DFT results

DFT-PBEsol gives hexagonal LuAu4Sn [P6/mmm] (remark: without LO-TO splitting) a top zone-centre optical mode of 166 1/cm.

DFT-PBEsol gives A15 V3Sb [Pm-3n] (remark: doubtful: the average over energy may be far from the value at the Fermi level itself, and can even change the other way) an electronic density of states near the Fermi level (within about 0.2 eV) of 0.630 states/eV per atom.

DFT (r2SCAN) gives tetragonal SrAg2GaGe [I4mm] an Ag 4d electron count per atom (filled states) of 9.8, a barycentre of the filled part of the Ag 4d band referenced to the Fermi energy of -5.03 eV, a Ga 4s electron count per atom (filled states) of 1.4, a barycentre of the filled part of the Ga 4s band referenced to the Fermi energy of -6.34 eV, a Ga 4p electron count per atom (filled states) of 2.6 and a barycentre of the filled part of the Ga 4p band referenced to the Fermi energy of -2.47 eV.

DFT (r2SCAN) predicts that cubic BaNiSi [P2_13] has a N(EF) of 0.23 per eV per atom.

r2SCAN+rVV10 predicts that monoclinic Tl2AuBr5 [C2/m] has a VB1–VB2 splitting of 0.04 eV.

r2SCAN+rVV10 predicts that triclinic C15H12CrN2O2S2 [P-1] has an electron effective mass at 2° from the c axis of 3.0 m₀, an electron effective mass in a direction tilted 22 degrees from the a axis of 17 m₀ and an electron effective mass at 18° from [1−10] of 43 m₀.

hybrid DFT (HSE06) predicts that tetragonal Sr2Mn2CmO7 [I4/mmm] has a calculated electronic band gap of 0.00 eV.

DFT-PBEsol gives Ca3YNP2 [Immm] a reciprocal of the direction-averaged inverse hole effective mass of 0.254 m₀.

DFT (r2SCAN) gives orthorhombic Y4RhSn8 [Pmm2] a N(EF) of 0.42 per eV per atom.

r2SCAN shifted to the HSE06 gap predicts that Na2CuHgF6 [P21/c] has a refractive index nearly perpendicular to (100) at a wavelength of 589 nm of 1.53, a refractive index along the b axis at 589 nm of 1.54 and an index of refraction at 589 nm for light polarized 5° from the c-axis of 1.57.

DFT (r2SCAN) gives BaCm2O4 [Pnma] a nearest-neighbour distance d(Cm–O) of 2.31 angstrom and a nearest-neighbour bond length d(Ba–O) of 2.75 angstrom.

DFT (r2SCAN) predicts that rhombohedral BaSrTe2 [R-3m] (+3% uniaxial strain parallel to [11-20]) has a lowest zone-centre optic mode frequency (negative when imaginary) of 75.47 1/cm, a mean electronic dielectric constant ε∞ of 5.314 and a zero-frequency electronic refractive index (directional average) of 2.305.

r2SCAN with HSE06's shift gives a-Ga–Al–Zn–O (26 at.% Ga, 9.1 at.% Al, 6.2 at.% Zn and 58.8 at.% O) (remark: a learned potential made the glass) an optical constant n at 633 nm of 1.841.

DFT-PBEsol gives hexagonal Zr2Cd [P6_3/mmc] (same cell size and shape as Zr2In) (remark: doubtful) a lowest zone-centre optic mode frequency (negative when imaginary) of 31.89 1/cm.

r2SCAN with spin–orbit coupling predicts that monoclinic FePSe [P2_1/c] (remark: The undoped crystal's own electrons and holes change the coefficient by 10 μV/K or more up to 10¹⁸ per cm³ at 300 K, up to 10²⁰ at 600 K and up to 10²⁰ at 900 K, and the second set's often at heavier doping and lower temperature too. Those values, of which some even have their sign reversed, hang on the gap, and on giving electrons and holes the same relaxation time. r2SCAN usually makes a gap too narrow. HSE06 gives these bands a gap of 0.94 eV) has a σ/τ (undoped, best-conducting axis, 300 K) of 0.014 ×10¹⁸ per Ω m s, a σ/τ (undoped, best-conducting axis, 600 K) of 0.55 ×10¹⁸ per Ω m s, a σ/τ (undoped, best-conducting axis, 900 K) of 2.3 ×10¹⁸ per Ω m s, a second-highest principal conductivity over scattering time at 300 K without doping of 0.0060 ×10¹⁸ per Ω m s, a second-highest principal conductivity over scattering time at 600 K without doping of 0.26 ×10¹⁸ per Ω m s and a second-highest principal conductivity over scattering time at 900 K without doping of 1.3 ×10¹⁸ per Ω m s.

r2SCAN+rVV10 predicts that C2/m CoGe(100) on I23 Bi12GeO20(110) (remark: this method failed a lab check: work of separation) has a work per unit area to separate the interface into two free surfaces of 1.16 J m-2.

PET-OMat-S (machine-learned potential) gives rhombohedral TiNb3Co7Pt [R3m] a lowest zone-centre optic mode frequency (negative when imaginary) of -49.78 1/cm.

DFT (r2SCAN) gives rhombohedral Cd5SSe3Te [R3m] (+2.4% uniaxial strain parallel to [11-20]) (remark: without LO-TO splitting) a top zone-centre optical mode of 273 1/cm.

DFT (r2SCAN) gives orthorhombic La3Mg11 [Immm] a N(EF) of 0.62 per eV per atom.

DFT (r2SCAN) predicts that monoclinic La3AgAl [C2/m] has a C46 of 3.1 GPa.

HSE06 with spin–orbit coupling gives Si0.6875Ge0.3125/Si0.46875Ge0.53125 on Si(001) a conduction-band edge of the second layer above that of the first layer of 0.087 eV, a valence-band edge of the first layer above that of the second layer of -0.225 eV, a calculated band gap of the first layer of 0.896 eV and a calculated band gap of the second layer of 0.758 eV.

r2SCAN with HSE06 band edges predicts that tin-site aluminum (AlSn) in orthorhombic MgSn2O5 [Cmcm] (Δμ at the growth limit of lowest defect ΔHf) has an E_form at the VBM (q = +1) of 1.34 eV, an E_form at the VBM (q = 0) of 2.06 eV and an E_form at the VBM (q = -1) of 3.48 eV.

Stillinger-Weber (force field) gives rhombohedral Hg3Zn2S5 [R3m] (-1% biaxial strain parallel to (11-20)) an atomic volume of 22.6 Å³/atom.

DFT (r2SCAN) predicts that orthorhombic Ag2Au3Zn6 [Cmmm] has a N(EF) of 0.25 per eV per atom.

DFT (r2SCAN) gives triclinic AgPd(SO4)2 [P-1] a nearest-neighbour bond length d(S–O) of 1.46 angstrom, a nearest-neighbour bond length d(Pd–O) of 2.03 angstrom and a nearest-neighbour bond length d(Ag–O) of 2.74 angstrom.

DFT (r2SCAN) gives FeCo3 [P4/mmm] (remark: metallic, and in good metals electrons carry most of the heat) a Pugh's ratio B/G of 1.86, a longitudinal acoustic velocity of 6.37 km/s, a vt of 3.56 km/s, a mean sound speed of 3.97 km/s, a θD of 528 K and a minimum lattice thermal conductivity of 1.5 W/m-K.

DFT (r2SCAN) predicts that KYC8O8 [P4/mcc] has an enthalpy of formation of -1.18 eV per atom.

hybrid DFT (HSE06) predicts that tetragonal Cs2Ba2OTe2 [I4/mmm] has a calculated Eg^dir of 3.37 eV and a calculated E_gap with SO coupling of 3.12 eV.

DFT (r2SCAN) predicts that PrCoH [I41/amd] (remark: not an altermagnet) has a current spin polarization along the optimal direction of 0.00 %, a max. AM spin splitting of 0.00 eV and an average altermagnetic spin splitting of 0.000 eV.

a fit to the RPA's screening (on r2SCAN's bands) gives monoclinic SnGeSeS [P2_1/m] a screening wavenumber of 1.22 Å⁻¹.

r2SCAN+rVV10 gives monoclinic C14H12MnN2O6 [P2_1/c] a net spin moment of 0.00 μB/atom.

r2SCAN+rVV10 gives P4/mmm NbIr (100)/C2/m Hf2Te (001) a work per unit area to separate the interface into two free surfaces of 3.03 J m-2, a shortest film–substrate distance of 2.60 angstrom and a ΔΦ (film relative to the substrate) of 1.17 eV.